r2SCAN+rVV10 predicts that IrTeI in P2$_{1}$/m, #11 has a volume of the conventional unit cell (6 atoms) of 167.4 Å³. DFT-PBEsol predicts that orthorhombic NiSi in Pnma, #62 has a cell volume of 94.59 Å³ and a number of atoms in the cell of 8. r2SCAN+U predicts that K4Cu3O2(BO3) in P21/m has a cell volume of 470.9 Å³ and a number of formula units Z of 2. DFT-r2SCAN gives hexagonal diamond Si a unit cell volume (4 atoms) of 80.48 Å³ and a volume per atom of 20.12 Å³. PET-OMAD-S (machine-learned potential) gives RuWO$_{4}$ in Cmmm, #65 a cell volume V (Z = 2) of 129.1 Å³ and a volume per atom of 10.76 Å³. r2SCAN+U predicts that Rb$_{2}$Cu(CO$_{3}$)$_{2}$ in Fdd2, #43 has a unit-cell volume (Z = 8) of 1363 Å³ and a volume per atom of 15.49 Å³. SevenNet-l3i5 (machine-learned potential) predicts that RuNiSi4 in R-3m has a unit-cell volume (hexagonal axes) of 258.0 Å³ and a number of formula units Z of 3. rSCAN gives B$_{3}$Sb$_{2}$As in P3m1, #156 a cell volume V (Z = 1) of 99.35 Å³ and a volume per atom of 16.56 Å³. DFT-PBEsol gives Lu$_{2}$TaNbO$_{8}$ in Immm, #71 a cell volume V (24 atoms) of 305.3 Å³ and a volume per atom of 12.72 Å³. DFT-r2SCAN gives Hf$_{6}$PtC$_{4}$Cl$_{3}$ in C2/m, #12 a cell volume (Z = 4) of 899.4 Å³. DFT-r2SCAN gives Mg$_{2}$WO$_{5}$ in Cmcm, #63 a unit-cell volume of 383.0 Å³, a number of formula units Z of 4 and a volume per atom of 11.97 Å³. DFT-r2SCAN predicts that Li3Sc5Ga3H5 in Imm2 has a cell volume (32 atoms) of 450.2 Å³. GFN1-xTB (tight binding) predicts that Al5P4As in R3m has a cell volume (hexagonal axes) of 644.1 Å³, a number of atoms in the cell of 30 and a volume per atom of 21.47 Å³. r2SCAN+D3(BJ)-ATM gives InBNP in P3m1, #156 a unit cell volume (Z = 1) of 55.07 Å³. GFN1-xTB (tight binding) gives SnGe7Si4 in Cm a conventional cell volume of 578.4 Å³ and a number of atoms in the cell of 24. DFT-PBEsol gives Ga2HfO5 in Cmcm a volume of the unit cell (32 atoms) of 382.5 Å³. DFT-r2SCAN gives AcC2 in I4/mmm a volume of the conventional unit cell of 114.2 Å³, a number of formula units Z of 2 and a volume per atom of 19.03 Å³. mBEEF gives CsRbLiGaH$_{6}$ in P3m1, #156 a unit cell volume of 163.5 Å³ and a number of formula units Z of 1. r2SCAN+rVV10 gives Cs$_{3}$Ca$_{2}$F$_{7}$ in I4/mmm, #139 a cell volume V (Z = 2) of 499.0 Å³. SCAN+rVV10 predicts that BaMg4Ge2Si in P4/mmm has a volume of the unit cell (Z = 1) of 183.1 Å³ and a volume per atom of 22.88 Å³. PET-OMat-S+D3(BJ) (machine-learned potential) predicts that CsRbAu$_{2}$Te$_{2}$Se$_{4}$ in C2, #5 has a conventional cell volume of 627.9 Å³ and a number of formula units Z of 2. BEEF-vdW gives Cs$_{2}$Ni$_{3}$Se$_{4}$ in Fmmm, #69 a unit cell volume (36 atoms) of 1034 Å³. r2SCAN-L predicts that InPSSe$_{3}$ in P1, #1 has a cell volume (6 atoms) of 166.6 Å³. DFT-r2SCAN predicts that Nb$_{4}$Rh$_{17}$Te$_{4}$ in Amm2, #38 has a cell volume V of 860.0 Å³, a number of formula units Z of 2 and a volume per atom of 17.20 Å³. PET-OMAD-S (machine-learned potential) gives MgCdSi2SbAs3 in P1 a volume of the conventional unit cell (8 atoms) of 199.6 Å³ and a volume per atom of 24.95 Å³. DFT-r2SCAN predicts that Zr$_{6}$OsPb$_{2}$ in Cmcm, #63 has a unit-cell volume of 814.3 Å³, a number of atoms in the cell of 36 and a volume per atom of 22.62 Å³. r2SCAN+rVV10 gives BiSI in Pnma, #62 a unit cell volume (12 atoms) of 410.2 Å³. rVV10 gives Sn$_{3}$Se$_{4}$Te$_{2}$ in C2/m, #12 a volume of the unit cell of 531.5 Å³, a number of formula units Z of 2 and a volume per atom of 29.53 Å³. PBE+D3(BJ) gives Ge2MoCrTe6 in R3 a volume of the unit cell (hexagonal axes) of 787.4 Å³, a number of atoms in the cell of 30 and a volume per atom of 26.25 Å³. r2SCANh predicts that HfGeO4 in I41/a has a conventional cell volume of 246.0 Å³ and a number of formula units Z of 4. DFT-PBEsol predicts that GaAlB$_{2}$N$_{4}$ in Cm, #8 has a cell volume V (16 atoms) of 132.2 Å³. DFT-PBEsol gives SrZrO$_{3}$ in R3c, #161 a volume of the conventional unit cell (hexagonal axes) of 413.6 Å³ and a number of atoms in the cell of 30.